Simulation summary

Calculations on Pm-3m ScPt(111) on P63/mmc Ta2AlC(0001) with r²SCAN+rVV10 yield a work of separation (WoS) of 3.90 J/m^2, a smallest cross-interface atomic separation of 2.59 Å and a contact potential difference Φ(ScPt) − Φ(Ta$_{2}$AlC) of -0.802 eV.
Calculations on Hf$_{2}$Co$_{2}$Ga (space group Immm) with r²SCAN + spin-orbit coupling yield an orbital moment μ$_{L}$ of Co for b-axis magnetisation of 0.072 Bohr magnetons, an orbital moment μ$_{L}$ of Ga for b-axis magnetisation of 0.000 Bohr magnetons, a m$_{L}$(Co) with spins along the a direction of 0.053 Bohr magnetons and a m$_{L}$(Ga) with spins along the a direction of -0.002 Bohr magnetons.
With r²SCAN+rVV10, we obtain for tin monoxide (SnO) (space group Pmn2$_{1}$) (+1.5% shear strain between [100] and [010]) a lowest zone-centre optic mode frequency (negative when imaginary) of 103.1 cm⁻¹.
Calculations on Zr$_{5}$Ru$_{19}$P$_{12}$ (space group P$\bar{6}$2m) with r2SCAN meta-GGA yield a mean atomic volume of 14.2 Å³/atom.
Calculations on Cl on O's site in Bi4V2O11 (space group P-1) (site 2i at 0.02 0.76 0.49, in the growth that favours it most) with r²SCAN with HSE06 band edges (remark: further charges may be stable) yield a formation energy with the Fermi level at midgap of 1.18 eV.
Calculations on CaIrF$_{6}$ (space group C2/m) with r²SCAN shifted to the HSE06 gap yield a RI (long-wavelength limit) of 1.52, an ε$_{∞}$ of 2.32, a refractive index at 589 nm of 1.56, a Δn(λ → ∞) of 0.040, a double refraction for 589 nm light of 0.073 and an energy at which direct absorption first reaches 1 per micrometre of 2.23 eV.
Calculations on BaCuP (space group P6$_{3}$/mmc) with HSEsol (remark: doubtful) yield a computed energy band gap of 0.23 eV.
Calculations on C13H10N2O3 (space group P-1) with r²SCAN+rVV10 yield a NN H–N separation of 1.01 Å, a NN C–H separation of 1.08 Å, a NN C–N separation of 1.16 Å, a NN C–O separation of 1.23 Å and a d$_{NN}$(C–C) of 1.36 Å.
Calculations on the (11$\bar{2}$0) surface of Sr$_{6}$CaSn(BO$_{3}$)$_{6}$ (space group R$\bar{3}$) (outermost layer O, subsurface a half layer of Sr and Sr) with r2SCAN meta-GGA yield an occupied surface-state level above the bulk VBM of 0.44 eV and an azimuthally averaged tensile surface stress of 0.3 N/m.
With r²SCAN+rVV10 with HSE06 band edges, we obtain for orthorhombic TlI (001)/cubic LaP (100) a VBO (TlI relative to LaP) of -1.15 eV.
Calculations on BaSc$_{2}$S$_{4}$ (space group Cmcm) with r2SCAN meta-GGA yield a Ba 5p PDOS per atom integrated over occupied states of 6.0, an occupied Ba 5p band center relative to the valence band maximum of -11.92 eV, a Sc 3d PDOS per atom integrated over occupied states of 1.6, a S 3p PDOS per atom integrated over occupied states of 5.0 and an occupied S 3p band center relative to the valence band maximum of -2.10 eV.
Calculations on CuAu-type NiPt with r2SCAN meta-GGA yield a 400–700 nm absorption cross section per volume of a sphere in water in the small-particle limit of 13 μm²/μm³ and a 700–1350 nm absorption cross section per volume of a sphere in water in the small-particle limit of 3.1 μm²/μm³.